DFT results

Ca2ScAuO6 [Fm-3m]
functional: r²SCAN
lowest optical phonon at the zone centre (negative if imaginary): -229.6 cm⁻¹
mean electronic relative permittivity: 5.248
long-wavelength refractive index (mean over directions): 2.291
birefringence (extraordinary less ordinary index): 0.000

Sc2InN [R-3m]
functional: HSE
lowest optical phonon at the zone centre (negative if imaginary): 101.4 cm⁻¹

Sc2HfN [Immm], -2.4% biaxial strain in the (001) plane
functional: PET-OMat-S (machine-learned potential)
lowest optical phonon at the zone centre (negative if imaginary): 160.5 cm⁻¹

In5GaP4Bi2 [P3m1]
functional: GGA-PBEsol
lowest optical phonon at the zone centre (negative if imaginary): 15.07 cm⁻¹

InAl2B2N5 [Imm2], +3% uniaxial strain along [001]
functional: GGA-PBEsol
lowest optical phonon at the zone centre (negative if imaginary): 128.5 cm⁻¹

Ca2TaN3 [C2/c]
functional: PET-OMat-S+D3(BJ) (machine-learned potential)
lowest optical phonon at the zone centre (negative if imaginary): 104.1 cm⁻¹

MgZn5S2Se4 [Cm], uniaxial strain ∥ [001]: -1.5%
functional: GGA-PBEsol
lowest optical phonon at the zone centre (negative if imaginary): 46.98 cm⁻¹
mean electronic relative permittivity: 6.428
long-wavelength refractive index (mean over directions): 2.535

Zr3S3Se2Te [P3m1], -2.4% (0001) biaxial strain, out-of-plane dimension fixed
functional: rVV10
lowest optical phonon at the zone centre (negative if imaginary): 24.57 cm⁻¹

BaIn2Ga2 [I4/mmm], under 6 GPa pressure
functional: HSE
lowest optical phonon at the zone centre (negative if imaginary): 28.01 cm⁻¹

Hg2MgTe3 [P-3m1]
functional: HSE
lowest optical phonon at the zone centre (negative if imaginary): -63.80 cm⁻¹

Tl4Bi [P-3m1]
functional: GGA-PBEsol
lowest optical phonon at the zone centre (negative if imaginary): 20.35 cm⁻¹

Zr2Ti3MoC6 [P4/mmm]
functional: PET-MAD-S 1.6 (machine-learned potential)
lowest optical phonon at the zone centre (negative if imaginary): 96.18 cm⁻¹

MoSi2-type Au2Al [I4/mmm], -1% biaxial strain in the (001) plane
functional: MACE-MPA-0 (machine-learned potential)
lowest optical phonon at the zone centre (negative if imaginary): 82.15 cm⁻¹

Zr2NiPb [P21/m], on the lattice of Zr2NiGe
functional: HSE
lowest optical phonon at the zone centre (negative if imaginary): 66.84 cm⁻¹

La2Al2TeSe3 [Pm], lattice fixed to that of La2Ga2TeSe3
functional: PET-OMAD-S (machine-learned potential)
lowest optical phonon at the zone centre (negative if imaginary): 58.04 cm⁻¹

Hf2ZrTiN4 [P3m1]
functional: PET-OMAD-S (machine-learned potential)
lowest optical phonon at the zone centre (negative if imaginary): 94.59 cm⁻¹

LiFeF6 [R-3], sheared by +3.6% between the [0001] and [11-20] axes
functional: r²SCAN
lowest optical phonon at the zone centre (negative if imaginary): 108.3 cm⁻¹

Sr3Ga2O6 [I4/mmm]
functional: r²SCAN
lowest optical phonon at the zone centre (negative if imaginary): 85.74 cm⁻¹

Pd2AlGa [P4/mmm]
functional: GGA-PBEsol
lowest optical phonon at the zone centre (negative if imaginary): 86.43 cm⁻¹

VCo2Zn [P4/mmm], sheared by +3% between the [110] and [001] axes
functional: r²SCAN
lowest optical phonon at the zone centre (negative if imaginary): 180.2 cm⁻¹

KNaHfF6 [P312]
functional: HSE
lowest optical phonon at the zone centre (negative if imaginary): 77.11 cm⁻¹

TiP [P-6m2]
functional: HSE
lowest optical phonon at the zone centre (negative if imaginary): 320.5 cm⁻¹

In3Ga2As4Sb [R3m], under 1.5 GPa pressure
functional: optPBE-vdW
lowest optical phonon at the zone centre (negative if imaginary): 25.25 cm⁻¹

TaRuRhGa [F-43m]
functional: HSE
lowest optical phonon at the zone centre (negative if imaginary): 138.6 cm⁻¹